crystal; symmetry; method; result
Al4AsP3; P-43m; GFN1-xTB (tight binding); cell volume (8 atoms) 171.3 Å³
ordered Cd0.6Zn0.4Te; I-4m2; bond-order (force field); cell volume (20 atoms) 625.5 Å³
Sr3N; R-3c; DFT (r2SCAN); "cell volume (hexagonal axes) 903.6 Å³; number of atoms in the cell 24; volume per atom 37.65 Å³"
Ti3STe5; P3m1; vdW-DF; "cell volume 266.4 Å³; number of formula units Z 1"
Ru5Ta4Ti; P4/mmm; PET-OMAD-S (machine-learned potential); "cell volume 151.9 Å³; number of atoms in the cell 10"
Sc3TeSe3; I4_132; DFT (r2SCAN); cell volume (56 atoms) 1397 Å³
ordered Ga0.5Al0.5N; P3m1; HSE06+D3; "cell volume (4 atoms) 42.56 Å³; volume per atom 10.64 Å³"
YLiCs2F6; Fm-3m; DFT (r2SCAN); "cell volume 681.2 Å³; number of atoms in the cell 40"
Au2MnMg; Fm-3m; DFT (PBEsol); "cell volume 261.3 Å³; number of formula units Z 4; volume per atom 16.33 Å³"
ordered Mg0.5Zn0.5O; Pmn2_1; SevenNet-l3i5 (machine-learned potential); "cell volume 98.63 Å³; number of atoms in the cell 8"
MgSiS3; R-3; DFT (PBEsol); cell volume (hexagonal axes, Z = 6) 527.8 Å³
SnAlSbTe; R3m; r2SCAN+rVV10; "cell volume (hexagonal axes) 404.0 Å³; number of atoms in the cell 12"